With DFT-PBEsol, we obtain for Zn4AsPN6 [Cm, no. 8] (+1% (010) biaxial strain) a lowest zone-center optical phonon frequency (negative if imaginary) of 122.8 cm^-1, a ⟨ε_∞⟩ of 5.949 and a directionally averaged long-wavelength refractive index of 2.439.
With DFT-PBEsol, we obtain for Mg2Cd2HgTe5 [R3m] (at 1.5 GPa) a lowest zone-center optical phonon frequency (negative if imaginary) of 16.47 cm^-1.
With DFT-PBEsol, we obtain for zircon-type lutetium orthovanadate [I41/amd, no. 141] (-1% uniaxial deformation along [110]) a lowest zone-center optical phonon frequency (negative if imaginary) of 90.22 cm^-1, a ⟨ε_∞⟩ of 4.501 and a directionally averaged long-wavelength refractive index of 2.122.
With DFT-PBEsol, we obtain for Ba4MgTe5 [R-3m] a lowest zone-center optical phonon frequency (negative if imaginary) of 33.84 cm^-1.